Computed values

Within r2SCAN meta-GGA, Pd3Sc2Ge2 [C2/m] is found to have a formation energy relative to the convex hull of 89 meV per atom, an atomisation energy per atom of 4.85 eV atom⁻¹, a DOS at EF of 0.38 per eV per atom, a bare electronic specific heat coefficient γ of 6.30 mJ/(mol K²) and a mass per unit volume of 7.75 g/cm3.
Al3InAu4La2 [P-4m2] was studied in r2SCAN meta-GGA, where its formation energy relative to the convex hull equals 20 meV per atom, its atomisation energy per atom equals 4.26 eV atom⁻¹, its DOS at EF equals 0.55 per eV per atom, its bare electronic specific heat coefficient γ equals 13.0 mJ/(mol K²), its mass per unit volume equals 9.68 g/cm3 and its E_form (SOC) equals -0.817 eV atom⁻¹.
RhCoLa2Ge4 [Amm2] was studied in r2SCAN meta-GGA, where its formation energy relative to the convex hull equals 0.0 meV per atom, its atomisation energy per atom equals 4.99 eV atom⁻¹, its DOS at EF equals 0.42 per eV per atom, its bare electronic specific heat coefficient γ equals 7.84 mJ/(mol K²) and its mass per unit volume equals 7.58 g/cm3.
ZrCu4ZnAl2 [R-3m] was studied in r2SCAN meta-GGA, where its formation energy relative to the convex hull equals 73 meV per atom, its atomisation energy per atom equals 3.99 eV atom⁻¹, its DOS at EF equals 0.37 per eV per atom, its bare electronic specific heat coefficient γ equals 6.88 mJ/(mol K²) and its mass per unit volume equals 6.86 g/cm3.
Within r2SCAN meta-GGA, tetragonal IrV is found to have a formation energy relative to the convex hull of 42 meV per atom, an atomisation energy per atom of 6.46 eV atom⁻¹, a DOS at EF of 0.78 per eV per atom, a bare electronic specific heat coefficient γ of 3.70 mJ/(mol K²), a mass per unit volume of 14.71 g/cm3 and an E_form (SOC) of -0.563 eV atom⁻¹.
Within r2SCAN meta-GGA, Ga2Ni2MgY [P-3m1] is found to have a formation energy relative to the convex hull of 37 meV per atom, an atomisation energy per atom of 3.97 eV atom⁻¹, a DOS at EF of 0.62 per eV per atom, a bare electronic specific heat coefficient γ of 8.82 mJ/(mol K²) and a mass per unit volume of 6.17 g/cm3.
Within r2SCAN meta-GGA, Ti2FePt9 [P4/mmm] is found to have a formation energy relative to the convex hull of 0.0 meV per atom, an atomisation energy per atom of 6.16 eV atom⁻¹, a DOS at EF of 0.39 per eV per atom, a bare electronic specific heat coefficient γ of 11.0 mJ/(mol K²), a mass per unit volume of 17.69 g/cm3 and an E_form (SOC) of -0.711 eV atom⁻¹.
Mo3V3Sb2 [R32] was studied in r2SCAN meta-GGA, where its formation energy relative to the convex hull equals 35 meV per atom, its atomisation energy per atom equals 4.66 eV atom⁻¹, its DOS at EF equals 0.64 per eV per atom, its bare electronic specific heat coefficient γ equals 12.08 mJ/(mol K²), its mass per unit volume equals 9.13 g/cm3 and its E_form (SOC) equals -0.153 eV atom⁻¹.
PtRaK2O4 [I-4m2] was studied in r2SCAN meta-GGA, where its formation energy relative to the convex hull equals 0.0 meV per atom, its atomisation energy per atom equals 4.11 eV atom⁻¹, its DOS at EF equals 0.29 per eV per atom, its bare electronic specific heat coefficient γ equals 5.52 mJ/(mol K²), its mass per unit volume equals 6.43 g/cm3 and its E_form (SOC) equals -1.600 eV atom⁻¹.
Within r2SCAN meta-GGA, SnCu3Ni4 [Pmma] is found to have a formation energy relative to the convex hull of 58 meV per atom, an atomisation energy per atom of 4.20 eV atom⁻¹, a DOS at EF of 0.50 per eV per atom, a bare electronic specific heat coefficient γ of 9.44 mJ/(mol K²), a mass per unit volume of 9.49 g/cm3 and an E_form (SOC) of -0.009 eV atom⁻¹.
Within r2SCAN meta-GGA, GaPt4Mn3 [I4/mmm] is found to have a formation energy relative to the convex hull of 17 meV per atom, an atomisation energy per atom of 5.14 eV atom⁻¹, a DOS at EF of 0.19 per eV per atom, a bare electronic specific heat coefficient γ of 3.52 mJ/(mol K²), a mass per unit volume of 14.29 g/cm3 and an E_form (SOC) of -0.704 eV atom⁻¹.
GaNiCoMn [F-43m] was studied in r2SCAN meta-GGA, where its formation energy relative to the convex hull equals 0.0 meV per atom, its atomisation energy per atom equals 4.23 eV atom⁻¹, its DOS at EF equals 0.24 per eV per atom, its bare electronic specific heat coefficient γ equals 2.28 mJ/(mol K²) and its mass per unit volume equals 8.51 g/cm3.
ruthenium monosilicide (RuSi) [C2/m] was studied in r2SCAN meta-GGA, where its formation energy relative to the convex hull equals 98 meV per atom, its atomisation energy per atom equals 6.04 eV atom⁻¹, its DOS at EF equals 0.44 per eV per atom, its bare electronic specific heat coefficient γ equals 2.06 mJ/(mol K²) and its mass per unit volume equals 8.45 g/cm3. In experiments on RuSi (cubic), the density is 8.246 g/cm³.
CuTh2C2 [I4/mmm] was studied in r2SCAN meta-GGA, where its formation energy relative to the convex hull equals 0.0 meV per atom, its atomisation energy per atom equals 6.58 eV atom⁻¹, its DOS at EF equals 0.46 per eV per atom, its bare electronic specific heat coefficient γ equals 5.45 mJ/(mol K²), its mass per unit volume equals 10.21 g/cm3 and its E_form (SOC) equals -0.382 eV atom⁻¹.
Within r2SCAN meta-GGA, RhMg2Ba [Cmcm] is found to have a formation energy relative to the convex hull of 26 meV per atom, an atomisation energy per atom of 3.03 eV atom⁻¹, a DOS at EF of 0.60 per eV per atom, a bare electronic specific heat coefficient γ of 5.64 mJ/(mol K²) and a mass per unit volume of 4.55 g/cm3.
Within r2SCAN+rVV10, Hg2Cr2TaSe6 [C2/m] is found to have a formation energy relative to the convex hull of 100 meV per atom, an atomisation energy per atom of 3.65 eV atom⁻¹, a DOS at EF of 0.35 per eV per atom, a bare electronic specific heat coefficient γ of 9.0 mJ/(mol K²), a mass per unit volume of 7.19 g/cm3 and an E_form (SOC) of -0.588 eV atom⁻¹.
KRhPaS3 [Cmcm] was studied in r2SCAN meta-GGA, where its formation energy relative to the convex hull equals 0.0 meV per atom, its atomisation energy per atom equals 5.11 eV atom⁻¹, its DOS at EF equals 0.16 per eV per atom, its bare electronic specific heat coefficient γ equals 2.28 mJ/(mol K²), its mass per unit volume equals 5.61 g/cm3 and its E_form (SOC) equals -1.527 eV atom⁻¹.
AlAgPd14 [Amm2] was studied in r2SCAN meta-GGA, where its formation energy relative to the convex hull equals 42 meV per atom, its atomisation energy per atom equals 4.13 eV atom⁻¹, its DOS at EF equals 1.10 per eV per atom, its bare electronic specific heat coefficient γ equals 41.4 mJ/(mol K²) and its mass per unit volume equals 11.25 g/cm3.
Within r2SCAN+rVV10, CuBa4 [Cmce] is found to have a formation energy relative to the convex hull of 35 meV per atom, an atomisation energy per atom of 2.58 eV atom⁻¹, a DOS at EF of 0.81 per eV per atom, a bare electronic specific heat coefficient γ of 9.55 mJ/(mol K²) and a mass per unit volume of 3.79 g/cm3.
IrAg2O4 [C2/m] was studied in r2SCAN meta-GGA, where its formation energy relative to the convex hull equals 2 meV per atom, its atomisation energy per atom equals 3.96 eV atom⁻¹, its DOS at EF equals 0.44 per eV per atom, its bare electronic specific heat coefficient γ equals 7.28 mJ/(mol K²), its mass per unit volume equals 8.80 g/cm3 and its E_form (SOC) equals -0.517 eV atom⁻¹.
Within r2SCAN meta-GGA, NaCe4N5 [C2/m] is found to have a formation energy relative to the convex hull of 0.0 meV per atom, an atomisation energy per atom of 5.56 eV atom⁻¹, a DOS at EF of 0.93 per eV per atom, a bare electronic specific heat coefficient γ of 21.8 mJ/(mol K²) and a mass per unit volume of 6.72 g/cm3.
In3CuCa [I4mm] was studied in r2SCAN meta-GGA, where its formation energy relative to the convex hull equals 45 meV per atom, its atomisation energy per atom equals 2.97 eV atom⁻¹, its DOS at EF equals 0.39 per eV per atom, its bare electronic specific heat coefficient γ equals 4.55 mJ/(mol K²) and its mass per unit volume equals 6.29 g/cm3.
Within r2SCAN meta-GGA, V4O9 [Pnma] is found to have a formation energy relative to the convex hull of 7 meV per atom, an atomisation energy per atom of 5.96 eV atom⁻¹, a DOS at EF of 0.11 per eV per atom, a bare electronic specific heat coefficient γ of 3.4 mJ/(mol K²) and a mass per unit volume of 3.85 g/cm3. When it is measured, the density is 3.77 g/cm³ (orthorhombic, X-ray density).
Within r2SCAN meta-GGA, Ga12FeU4 [Im-3m] is found to have a formation energy relative to the convex hull of 0.0 meV per atom, an atomisation energy per atom of 3.95 eV atom⁻¹, a DOS at EF of 0.41 per eV per atom, a bare electronic specific heat coefficient γ of 16.7 mJ/(mol K²), a mass per unit volume of 9.71 g/cm3 and an E_form (SOC) of -0.389 eV atom⁻¹.